EAM (force field) gives orthorhombic FeMgPd<sub>6</sub> (space group Cmcm) a volume of the unit cell (Z = 4) of 479.6 Å³.